Compound  Symmetry  Theory  Result
TlAg2MnCl6  P1  r2SCAN+U+rVV10  volume of the unit cell 245.6 Å³; number of atoms in the cell 10
K2TeBr3Cl3  Cm  r2SCAN  volume of the unit cell 580.3 Å³; number of formula units Z 2
ordered Sc0.5Al0.5N  R-3m  r2SCAN+rVV10  volume of the unit cell (hexagonal axes) 117.7 Å³; number of atoms in the cell 12
thortveitite-type indium digermanate  -  PBE  volume of the unit cell (22 atoms) 296.8 Å³
dipotassium hexaiodoplatinate  Fm-3m  PET-OMat-S (machine-learned potential)  volume of the unit cell 1483 Å³; number of atoms in the cell 36
InGaTe2  I222  PET-MAD-S 1.6 (machine-learned potential)  volume of the unit cell 495.3 Å³; number of formula units Z 4; volume per atom 30.96 Å³
TaNbTe8  P422  PBE  volume of the unit cell 304.8 Å³; number of formula units Z 1; volume per atom 30.48 Å³
WPtPd  Imm2  PBEsol  volume of the unit cell 88.66 Å³; number of formula units Z 2
TlNd4Te3  I4/mmm  r2SCAN+rVV10  volume of the unit cell 509.9 Å³; number of formula units Z 2
MgPdAl  Pnma  r2SCAN+rVV10  volume of the unit cell 197.5 Å³; number of atoms in the cell 12; volume per atom 16.46 Å³
SrCuAsF  P4/nmm  PET-MAD-S 1.6 (machine-learned potential)  volume of the unit cell 145.2 Å³; number of atoms in the cell 8; volume per atom 18.16 Å³
Zr2O  P-31m  r2SCAN  volume of the unit cell (Z = 3) 143.0 Å³
VGaF3  Pm-3m  r2SCAN  volume of the unit cell (5 atoms) 69.73 Å³; volume per atom 13.95 Å³
RbPd2S2  I4/mmm  r2SCAN  volume of the unit cell (Z = 2) 223.5 Å³
RbK2P  Fm-3m  PBEsol  volume of the unit cell 494.3 Å³; number of atoms in the cell 16
La12Co6Zn  Im-3  r2SCAN  volume of the unit cell (Z = 2) 1042 Å³
KGdSeS  R3m  r2SCAN+rVV10  volume of the unit cell (hexagonal axes) 330.6 Å³; number of formula units Z 3; volume per atom 27.55 Å³
In2BP3O12  P6_3/m  rev-vdW-DF2  volume of the unit cell 456.1 Å³; number of formula units Z 2; volume per atom 12.67 Å³
InGa2P3  Imm2  LDA  volume of the unit cell 254.7 Å³; number of formula units Z 2
Os3H  R-3c  r2SCAN  volume of the unit cell (hexagonal axes, Z = 6) 265.0 Å³
Y6Zn3Al2Ga  Immm  PBEsol  volume of the unit cell (24 atoms) 532.8 Å³; volume per atom 22.20 Å³
RbLi2F3  I4/mmm  r2SCAN+D3(BJ)-ATM  volume of the unit cell (Z = 2) 143.3 Å³
Hg2Cd  I4/mmm  r2SCAN  volume of the unit cell (6 atoms) 143.1 Å³
SnGeSb4Se4Te4  Cm  optB88-vdW  volume of the unit cell 869.9 Å³; number of formula units Z 2; volume per atom 31.07 Å³